According to MS2, fluorite-type AuIn<sub>2</sub> has a cell volume (Z = 4) of 274.4 Å³ and a volume per atom of 22.86 Å³.

At the r²SCAN level, TiAu<sub>2</sub>Zn in P4/mmm, tetragonal shows a cell volume (Z = 1) of 65.20 Å³.

At the HSE06 level, ZrNbSn<sub>2</sub>Sb<sub>2</sub> in P4mm, tetragonal shows a volume of the unit cell (Z = 1) of 135.3 Å³.

At the PET-OMat-S (machine-learned potential) level, Ag<sub>5</sub>In<sub>2</sub> in Cccm, orthorhombic shows a cell volume V (Z = 4) of 557.1 Å³.

At the r²SCAN level, AlTi3N2 in P63/mmc shows a cell volume V of 142.2 Å³, a number of formula units Z of 2 and a volume per atom of 11.85 Å³.

At the PBE+U level, AlB2-type holmium diboride shows a unit cell volume (3 atoms) of 35.81 Å³.

At the PBEsol level, Fr<sub>2</sub>Cu<sub>2</sub>Br<sub>3</sub>Cl<sub>3</sub> in R-3m, rhombohedral shows a unit-cell volume (hexagonal axes, 30 atoms) of 766.9 Å³.

According to PET-OMAD-S (machine-learned potential), Cd6SeTe5 in P2/m has a unit cell volume of 314.7 Å³ and a number of atoms in the cell of 12.